NaTlSe$_2$S (#8) / r²SCAN / cell volume: 284.5 Å³ / number of formula units Z: 2
TaPt$_2$Ni (#139) / SevenNet-0 (machine-learned potential) / cell volume: 118.8 Å³ / number of atoms in the cell: 8
Ge$_2$N$_2$O (#36) / GGA-PBE / cell volume: 286.0 Å³ / number of atoms in the cell: 20
Mn$_2$Ni$_9$As (#123) / r²SCAN / cell volume (Z = 1): 134.4 Å³
AgInSe$_2$ (#166) / r2SCAN+rVV10 / cell volume (hexagonal axes, 12 atoms): 265.9 Å³
Y4O4I3Br (Cm) / LDA / cell volume: 568.2 Å³ / number of formula units Z: 2
Si$_2$GeSn (#156) / SevenNet-l3i5 (machine-learned potential) / cell volume: 98.66 Å³ / number of formula units Z: 1
Ti$_{10}$B$_5$CSi$_4$ (#6) / GGA-PBEsol / cell volume: 259.0 Å³ / number of formula units Z: 1
Mo2Se3Te (C2/m) / HSE06+D3 / cell volume: 511.4 Å³ / number of formula units Z: 4
WPtSe4 (P3m1) / rVV10 / cell volume: 135.3 Å³ / number of atoms in the cell: 6
InGa$_5$N$_3$As$_3$ (#25) / r²SCAN / cell volume (Z = 1): 206.2 Å³
ordered Zr$_{0.5}$Ti$_{0.5}$Si (#31) / GGA-PBE / cell volume (8 atoms): 130.8 Å³
Ca$_2$Cu$_4$AlGe$_3$ (#115) / r²SCAN / cell volume: 171.0 Å³ / number of atoms in the cell: 10
ordered NiGe$_{0.125}$Si$_{0.875}$ (#146) / GGA-PBE / cell volume (hexagonal axes): 564.4 Å³ / number of atoms in the cell: 48
ZnAl$_2$B$_6$ (#194) / TM / cell volume (Z = 2): 152.7 Å³
ordered In$_{0.5}$Ga$_{0.5}$P$_{0.25}$As$_{0.75}$ (#156) / LDA / cell volume: 192.8 Å³ / number of atoms in the cell: 8 / volume per atom: 24.10 Å³
Cs$_3$NiF$_5$ (#127) / GGA-PBE / cell volume (18 atoms): 422.1 Å³
wurtzite AlAs (P63mc) / GFN1-xTB (tight binding) / cell volume: 86.76 Å³ / number of formula units Z: 2 / volume per atom: 21.69 Å³
Li$_3$VO$_4$ (#215) / PET-OMat-S (machine-learned potential) / cell volume: 87.34 Å³ / number of atoms in the cell: 8
GaVF$_6$ (#148) / r2SCAN+U / cell volume (hexagonal axes): 288.5 Å³ / number of formula units Z: 3 / volume per atom: 12.02 Å³
BiCrO$_3$ (#167) / PBE0 (remark: not the ground state) / cell volume (hexagonal axes, Z = 6): 344.7 Å³ / volume per atom: 11.49 Å³
Na$_2$Sr$_3$LaCuZn$_4$Si$_5$ (#160) / r2SCAN+rVV10 / cell volume (hexagonal axes): 1071 Å³ / number of formula units Z: 3
Zr$_2$MoGe$_2$ (#127) / GGA-PBEsol / cell volume (10 atoms): 174.3 Å³ / volume per atom: 17.43 Å³
Pd$_4$Au$_2$Sn (#1) / r²SCAN / cell volume (Z = 2): 229.6 Å³
SiGe (#156) / WC / cell volume: 170.2 Å³ / number of formula units Z: 4 / volume per atom: 21.27 Å³
MgMnRhPt (#216) / GGA-PBEsol / cell volume: 227.8 Å³ / number of formula units Z: 4
Ca$_2$Ti$_2$As$_2$OCl$_2$ (#139) / GGA-PBEsol / cell volume: 334.2 Å³ / number of atoms in the cell: 18
Mo$_3$C$_2$ (#12) / r²SCAN / cell volume (Z = 4): 231.5 Å³
Sn$_2$SiO$_6$ (#15) / r²SCAN / cell volume (Z = 4): 618.5 Å³ / volume per atom: 17.18 Å³
Ta$_2$NbC$_3$ (#187) / PET-OMAD-S (machine-learned potential) / cell volume (Z = 1): 67.95 Å³ / volume per atom: 11.32 Å³
Ru$_3$Al$_5$ (#38) / MACE-MPA-0 (machine-learned potential) / cell volume: 230.5 Å³ / number of formula units Z: 2
InGa$_3$NAs$_3$ (#25) / GGA-PBE / cell volume: 172.3 Å³ / number of atoms in the cell: 8